When VOCl [Pmmn, #59] is calculated with DFT-r2SCAN, the unit cell volume (6 atoms) is 101.6 Å³ and the volume per atom is 16.94 Å³.
When CrMoSiGe [P2_1, #4] is calculated with MACE-MPA-0 (machine-learned potential), the volume of the unit cell is 114.8 Å³ and the number of formula units Z is 2.
When PdGeSb2S6 [P-1] is calculated with r2SCAN+rVV10, the unit cell volume (Z = 8) is 1966 Å³ and the volume per atom is 24.58 Å³.
When GdScSi [P4/nmm] is calculated with r2SCAN+rVV10, the unit cell volume (6 atoms) is 137.9 Å³.
When V3Fe2LiO8 [P4_332, #212] is calculated with r2SCAN+U, the conventional cell volume (56 atoms) is 579.6 Å³ and the volume per atom is 10.35 Å³.
We ran PET-OMat-S (machine-learned potential) on CrMn2Cs3F12 [Amm2, #38] and found that its cell volume V is 667.6 Å³ and its number of formula units Z is 2.
When S [P3221] is calculated with PBE+D3(BJ) (remark: doubtful), the unit-cell volume (3 atoms) is 69.96 Å³.
When PtWHfS6 [P3m1, #156] is calculated with rVV10, the unit-cell volume (9 atoms) is 182.9 Å³ and the volume per atom is 20.32 Å³.